Within DFT-PBEsol, Fe₃CoIn₄ intermetallic (space group P4/mmm) (remark: doubtful) is found to have a conventional cell volume (Z = 1) of 121.5 Å³. ordered Cd₀.₂₅Hg₀.₂₅Zn₀.₅Te (space group P3m1) was studied in PET-OMAD-S (machine-learned potential), where its conventional cell volume equals 249.4 Å³, its number of atoms in the cell equals 8 and its volume per atom equals 31.17 Å³. Within DFT-r2SCAN, BaAgAu (space group P-6m2) is found to have a conventional cell volume (3 atoms) of 86.79 Å³. barium bismuth arsenide (Ba₅BiAs₂) (space group I4/mcm) was studied in r2SCAN+rVV10, where its conventional cell volume (32 atoms) equals 1265 Å³. double perovskite Ba₂O₆ReY was studied in DFT-r2SCAN, where its conventional cell volume equals 589.6 Å³ and its number of formula units Z equals 4. Within DFT-PBEsol, ordered PtGe₀.₄Si₀.₆ (space group P4/mmm) is found to have a conventional cell volume (10 atoms) of 149.5 Å³ and a volume per atom of 14.95 Å³. hafnium monosulfide (HfS) (space group P6₃/mmc) was studied in rSCAN, where its conventional cell volume equals 67.72 Å³ and its number of atoms in the cell equals 4. Within DFT-PBEsol, ClCs₄I₄Tl (space group I4) is found to have a conventional cell volume of 1012 Å³ and a number of formula units Z of 2.